Computed values

According to DFT (LDA), ScSnTe (P4/nmm) (at 2 GPa) has a softest optical mode frequency at q = 0 (negative if unstable) of 44.53 cm-1.
At the DFT (r2SCAN) level, Sc$_{4}$As$_{3}$Te (No. 194) shows a V$_{zz}$ at the Te nucleus of 3.31 ×10²¹ V/m² and a η$_{Q}$(Te) of 0.00.
According to DFT-PBEsol, a neutral Sr vacancy in SrMg6Sn2 (P4/mmm) (36-atom cell, from the pure elements) has a ΔE$_{f}$ of 2.79 eV.
At the DFT (r2SCAN) level, MgCo$_{2}$S$_{4}$ (No. 227) shows a V$_{zz}$ at the Mg nucleus of 0.00 ×10²¹ V/m², a V$_{zz}$ at the Co nucleus of -1.43 ×10²¹ V/m², a η$_{Q}$(Co) of 0.00, a Co quadrupolar coupling constant C$_{Q}$ (absolute value) of 14.5 MHz, a highest nuclear quadrupole resonance frequency of cobalt of 3.11 MHz and a V$_{zz}$ at the S nucleus of -2.55 ×10²¹ V/m².
According to DFT (r2SCAN), PdAu$_{3}$Al$_{2}$ (No. 12) has an average interband contribution to Im(ε) in the 800–2500 nm range of 45.
At the DFT (r2SCAN) level, pyrochlore Yb$_{2}$Ge$_{2}$O$_{7}$ (600 K) shows a third-order anharmonic force in classically sampled thermal configurations as a percent of the harmonic force of 17, a four-phonon percentage of the total scattering rate of heat-carrying phonons of 12 and a coherence contribution to lattice thermal conductivity in percent of 21.
At the rVV10 level, Au1 Hf3 N1 (Pm-3m) (+1% equibiaxial strain in (110)) shows a volume per atom of 17.6 Å3/atom.
At the MACE-MPA-0 (machine-learned potential) level, HgMn3STe3 (C2) shows a Voigt–Reuss–Hill shear modulus of 11.44 GPa, a Young's modulus (Voigt–Reuss–Hill average) of 31.20 GPa, a VRH Poisson's ratio of 0.364, a longitudinal wave velocity of the polycrystalline aggregate of 3.216 km s⁻¹, a v$_{t}$ (polycrystal) of 1.487 km s⁻¹ and a Debye characteristic temperature from elastic data of 158.2 K.
At the mTASK level, In$_{3}$As$_{2}$Sb (110) (No. 36) (t$_{film}$ = 8.6 Å) shows a surface ionization potential of 5.05 eV.
According to DFT (r2SCAN), YAgW$_{2}$O$_{8}$ (No. 13) has a shear modulus of 36.5 GPa, a Young's modulus of elasticity of 98.3 GPa, a transverse contraction ratio of 0.35, a density ρ of 7.52 g/cm³, a bulk modulus B of 94.1 GPa and a universal anisotropy index A^U of 2.0.
At the r2SCAN+rVV10 level, RbK₂TeF (P4/mmm) shows a conduction-band effective mass of 0.31 mₑ.
According to PBE0, N replacing O ($\mathrm{N_{O}}$) in sapphire (Al$_{2}$O$_{3}$) has a charge-state transition level (3+/2+) referenced to the VBM of 1.35 eV, a charge-state transition level (2+/+) referenced to the VBM of 1.50 eV, a charge-state transition level (+/0) referenced to the VBM of 1.65 eV and a charge-state transition level (0/-) referenced to the VBM of 3.32 eV.
At the DFT (r2SCAN) level, La6In2Ga (P-62m) shows a shortest La–Ga bond length of 3.18 Å and a shortest La–In bond length of 3.28 Å.
At the r2SCAN's bands fitted to HSE06's (with spin-orbit coupling) level, BaCdSnP2 (R-3m) (temperature: 600, bands: hse06, carriers: holes, doping: 19) shows a SOC-included HSE06 gap of the input bands of 0.46 eV.
At the DFT (r2SCAN) level, Rb$_{3}$VO(CO$_{3}$)(O$_{2}$)$_{2}$ (010) (No. 8) (terminated by Rb over O, from the bulk band edges) shows a conduction band minimum below the vacuum level of 1.41 eV.
At the DFT (r2SCAN) level, Sc$_{8}$CP$_{3}$S$_{4}$ (No. 166) shows an unscreened Drude plasma frequency ħω_p of 4.26 eV, an unscreened plasma energy (minimum over polarisation directions) of 3.95 eV, an energy of the lowest plasmon mode of 1.40 eV, a width of the transparent window on the high-energy side of the plasmon of 0.00 eV, a fraction of incident sunlight absorbed by an opaque specimen of 60 % and a light transmittance τ$_{v}$ of a 10 nm layer of 49 %.